With optB86b-vdW, we obtain for SnGeTe2 (Pmn21) a unit cell volume of 238.2 Å³ and a number of formula units Z of 2.
With DFT-PBE, we obtain for orthorhombic Ge3SiO8 (No. 71) a unit cell volume (24 atoms) of 223.6 Å³.